With Boltzmann equation in r2SCAN, with C's mass set to 28.1, we obtain for antifluorite Mg2C (temperature: 300, mass of: C, mass: 28.1) an average lattice thermal conductivity at room temperature (BTE, r2SCAN) with the atomic mass of one element changed of 16.37 W m-1 K-1, a maximum directional κL at room temperature from the r2SCAN phonon Boltzmann transport equation with one element's mass modified of 16.37 W m-1 K-1, a smallest principal component of the lattice thermal conductivity tensor at room temperature from the Boltzmann transport equation with r²SCAN and a modified mass for one element of 16.37 W m-1 K-1, a lattice thermal conductivity anisotropy κ_max/κ_min at room temperature with one element's mass changed (BTE, r2SCAN) of 1.00, a direction-averaged κL at room temperature without isotope scattering (r2SCAN phonon BTE, modified atomic mass for one element) of 16.73 W m-1 K-1 and a mean relative phonon linewidth at room temperature (BTE, r2SCAN, one element's mass changed) of 3.23 %. Calculations on ordered CaTe0.25S0.75 (Pm-3m, #221) (temperature: 300, grain: 20, mass of: Te, mass: 79.0) with Boltzmann equation in r2SCAN, with Te's mass set to 79 yield an average lattice thermal conductivity at room temperature (BTE, r2SCAN) with the atomic mass of one element changed of 5.99 W m-1 K-1, a maximum directional κL at room temperature from the r2SCAN phonon Boltzmann transport equation with one element's mass modified of 5.99 W m-1 K-1, a smallest principal component of the lattice thermal conductivity tensor at room temperature from the Boltzmann transport equation with r²SCAN and a modified mass for one element of 5.99 W m-1 K-1, a lattice thermal conductivity anisotropy κ_max/κ_min at room temperature with one element's mass changed (BTE, r2SCAN) of 1.00, a direction-averaged κL at room temperature without isotope scattering (r2SCAN phonon BTE, modified atomic mass for one element) of 6.09 W m-1 K-1 and a mean relative phonon linewidth at room temperature (BTE, r2SCAN, one element's mass changed) of 2.36 %. Calculations on X2-Lu2SiO5 (temperature: 300, mass of: Lu, mass: 45.0) with Boltzmann equation in r2SCAN, with Lu's mass set to 45 yield an average lattice thermal conductivity at room temperature (BTE, r2SCAN) with the atomic mass of one element changed of 4.57 W m-1 K-1, a maximum directional κL at room temperature from the r2SCAN phonon Boltzmann transport equation with one element's mass modified of 4.83 W m-1 K-1, a smallest principal component of the lattice thermal conductivity tensor at room temperature from the Boltzmann transport equation with r²SCAN and a modified mass for one element of 4.32 W m-1 K-1, a lattice thermal conductivity anisotropy κ_max/κ_min at room temperature with one element's mass changed (BTE, r2SCAN) of 1.12, a direction-averaged κL at room temperature without isotope scattering (r2SCAN phonon BTE, modified atomic mass for one element) of 4.58 W m-1 K-1 and a mean relative phonon linewidth at room temperature (BTE, r2SCAN, one element's mass changed) of 1.64 %. Calculations on CaBe2As2 (P-3m1, #164) (temperature: 300, mass of: Ca, mass: 24.3) with Boltzmann equation in r2SCAN, with Ca's mass set to 24.3 yield an average lattice thermal conductivity at room temperature (BTE, r2SCAN) with the atomic mass of one element changed of 23.27 W m-1 K-1, a maximum directional κL at room temperature from the r2SCAN phonon Boltzmann transport equation with one element's mass modified of 27.56 W m-1 K-1, a smallest principal component of the lattice thermal conductivity tensor at room temperature from the Boltzmann transport equation with r²SCAN and a modified mass for one element of 14.69 W m-1 K-1, a lattice thermal conductivity anisotropy κ_max/κ_min at room temperature with one element's mass changed (BTE, r2SCAN) of 1.88, a direction-averaged κL at room temperature without isotope scattering (r2SCAN phonon BTE, modified atomic mass for one element) of 23.38 W m-1 K-1 and a mean relative phonon linewidth at room temperature (BTE, r2SCAN, one element's mass changed) of 0.68 %. Calculations on CaWO4 (I41/a, #88) (temperature: 300, mass of: W, mass: 32.1) with Boltzmann equation in r2SCAN, with W's mass set to 32.1 yield an average lattice thermal conductivity at room temperature (BTE, r2SCAN) with the atomic mass of one element changed of 3.95 W m-1 K-1, a maximum directional κL at room temperature from the r2SCAN phonon Boltzmann transport equation with one element's mass modified of 4.07 W m-1 K-1, a smallest principal component of the lattice thermal conductivity tensor at room temperature from the Boltzmann transport equation with r²SCAN and a modified mass for one element of 3.71 W m-1 K-1, a lattice thermal conductivity anisotropy κ_max/κ_min at room temperature with one element's mass changed (BTE, r2SCAN) of 1.09, a direction-averaged κL at room temperature without isotope scattering (r2SCAN phonon BTE, modified atomic mass for one element) of 3.97 W m-1 K-1 and a mean relative phonon linewidth at room temperature (BTE, r2SCAN, one element's mass changed) of 2.55 %. Calculations on calcium ferrite-type SrSc2O4 (temperature: 300, grain: 20, mass of: Sr, mass: 40.1) with Boltzmann equation in r2SCAN, with Sr's mass set to 40.1 yield an average lattice thermal conductivity at room temperature (BTE, r2SCAN) with the atomic mass of one element changed of 8.62 W m-1 K-1, a maximum directional κL at room temperature from the r2SCAN phonon Boltzmann transport equation with one element's mass modified of 12.93 W m-1 K-1, a smallest principal component of the lattice thermal conductivity tensor at room temperature from the Boltzmann transport equation with r²SCAN and a modified mass for one element of 6.28 W m-1 K-1, a lattice thermal conductivity anisotropy κ_max/κ_min at room temperature with one element's mass changed (BTE, r2SCAN) of 2.06, a direction-averaged κL at room temperature without isotope scattering (r2SCAN phonon BTE, modified atomic mass for one element) of 8.65 W m-1 K-1 and a mean relative phonon linewidth at room temperature (BTE, r2SCAN, one element's mass changed) of 1.61 %. Calculations on rock-salt MgSe (Fm-3m) (temperature: 300, grain: 20, mass of: Mg, mass: 6.0) with Boltzmann equation in r2SCAN+rVV10, with Mg's mass set to 6 yield an average lattice thermal conductivity at room temperature (BTE, r2SCAN) with the atomic mass of one element changed of 17.06 W m-1 K-1, a maximum directional κL at room temperature from the r2SCAN phonon Boltzmann transport equation with one element's mass modified of 17.06 W m-1 K-1, a smallest principal component of the lattice thermal conductivity tensor at room temperature from the Boltzmann transport equation with r²SCAN and a modified mass for one element of 17.06 W m-1 K-1, a lattice thermal conductivity anisotropy κ_max/κ_min at room temperature with one element's mass changed (BTE, r2SCAN) of 1.00, a direction-averaged κL at room temperature without isotope scattering (r2SCAN phonon BTE, modified atomic mass for one element) of 19.69 W m-1 K-1 and a mean relative phonon linewidth at room temperature (BTE, r2SCAN, one element's mass changed) of 3.68 %. Calculations on ordered InAs0.5P0.5 (I-42d, #122) (temperature: 300, mass of: As, mass: 121.8) with Boltzmann equation in r2SCAN, with As's mass set to 121.8 yield an average lattice thermal conductivity at room temperature (BTE, r2SCAN) with the atomic mass of one element changed of 17.40 W m-1 K-1, a maximum directional κL at room temperature from the r2SCAN phonon Boltzmann transport equation with one element's mass modified of 17.61 W m-1 K-1, a smallest principal component of the lattice thermal conductivity tensor at room temperature from the Boltzmann transport equation with r²SCAN and a modified mass for one element of 17.00 W m-1 K-1, a lattice thermal conductivity anisotropy κ_max/κ_min at room temperature with one element's mass changed (BTE, r2SCAN) of 1.04, a direction-averaged κL at room temperature without isotope scattering (r2SCAN phonon BTE, modified atomic mass for one element) of 17.43 W m-1 K-1 and a mean relative phonon linewidth at room temperature (BTE, r2SCAN, one element's mass changed) of 0.50 %.